First-principles data

[r²SCAN] Co4Rh (I4/m): log moment slope with log volume = 0.37, hydrostatic bulk modulus = 213 GPa
[r²SCAN] Sc4Ag3Sn (P4/mmm): unscreened plasma energy of free electrons = 3.08 eV, least unscreened plasma energy over polarisations = 3.01 eV, lowest plasmon = 12.39 eV, plasmonic quality −ε1/ε2 at 633 nm = 0.03, sunlight absorbed by an opaque piece = 49 %, daylight through a 10 nm film = 37 %